Computed values

Within r2SCAN, Lu2Co3O7 in Pnnm, no. 58 is found to have a unit-cell volume (48 atoms) of 555.4 Å³.